Computed values

Within MS2, Hg [P6/mmm] is found to have a cell volume V (3 atoms) of 71.46 Å³.
WPd3 [Pmmn] was studied in DFT (PBEsol), where its cell volume V equals 116.4 Å³, its number of formula units Z equals 2 and its volume per atom equals 14.56 Å³.
PtFe [P4/mmm] was studied in EAM (force field) (remark: doubtful: it relaxed to a cell whose proportions differ from the given one's by over 8%), where its cell volume V (6 atoms) equals 76.12 Å³.
Pb3Au2Zn2P4 [P-3m1] was studied in PET-OMat-S (machine-learned potential), where its cell volume V (11 atoms) equals 244.2 Å³.
Within HSE12, AgCuSb [P4/nmm] is found to have a cell volume V (6 atoms) of 113.6 Å³ and a volume per atom of 18.93 Å³.
HfSiC2 [P6_3mc] was studied in PET-MAD-S 1.6 (machine-learned potential), where its cell volume V equals 104.9 Å³ and its number of atoms in the cell equals 8.
HfSc2Pt2Ag3 [Amm2] was studied in DFT (PBEsol), where its cell volume V (16 atoms) equals 293.8 Å³.
SiSnGe2O8 [Cmmm] was studied in DFT (PBE), where its cell volume V equals 242.9 Å³, its number of formula units Z equals 2 and its volume per atom equals 10.12 Å³.
Y3Pt2Al9 [Immm] was studied in r2SCAN meta-GGA, where its cell volume V equals 522.5 Å³, its number of atoms in the cell equals 28 and its volume per atom equals 18.66 Å³.
Cu2Te [C2/m] was studied in r2SCAN meta-GGA, where its cell volume V equals 236.9 Å³ and its number of formula units Z equals 4.
YGaN2 [I-42d] was studied in r2SCAN meta-GGA, where its cell volume V (Z = 4) equals 212.7 Å³.
Within r2SCAN meta-GGA, Pd3Cu3Au2 [Cmmm] is found to have a cell volume V of 230.4 Å³ and a number of atoms in the cell of 16.
Within vdW-DF2, InI [Cmcm] is found to have a cell volume V (Z = 4) of 361.6 Å³ and a volume per atom of 45.20 Å³.
Within r²SCAN+rVV10, Mg2Cd2Te3S [C2] is found to have a cell volume V of 497.3 Å³ and a number of atoms in the cell of 16.
Within PBEsol+U, CmO [Fm-3m] (remark: not the ground state) is found to have a cell volume V (8 atoms) of 121.9 Å³ and a volume per atom of 15.24 Å³.
Within r²SCAN+U, Mn2TiRuO6 [P-1] is found to have a cell volume V (Z = 2) of 218.0 Å³.
GeSb2S2Te2 [R3m] was studied in rev-vdW-DF2, where its cell volume V (hexagonal axes, 21 atoms) equals 565.7 Å³.
Li2Pd3B [P4_332] was studied in optB88-vdW, where its cell volume V equals 316.3 Å³ and its number of atoms in the cell equals 24.
AlGaTe3 [P21/m] was studied in r²SCAN+rVV10, where its cell volume V equals 320.0 Å³ and its number of formula units Z equals 2.
Within DFT (PBEsol), La3RhCd3Sn2 [P-62m] is found to have a cell volume V (9 atoms) of 226.9 Å³ and a volume per atom of 25.21 Å³.
trigonal Mg3As2 was studied in r2SCAN meta-GGA, where its cell volume V equals 105.9 Å³ and its number of atoms in the cell equals 5.
Within r2SCAN meta-GGA, Li2SrTiS4 [I-42m] is found to have a cell volume V of 345.1 Å³, a number of atoms in the cell of 16 and a volume per atom of 21.57 Å³.
CuGaTeI [P3m1] was studied in r²SCAN+rVV10, where its cell volume V equals 227.4 Å³ and its number of atoms in the cell equals 8.
zincblende GaBi was studied in PBE+D3(BJ), where its cell volume V (Z = 4) equals 260.9 Å³.